Simulation summary

According to DFT (r2SCAN), Eu-151 Moessbauer spectrometry of Ba2Cu2Eu3Mn2O12 (space group I4/mmm) has a mean isomer shift against EuF3 of -2.1 mm/s.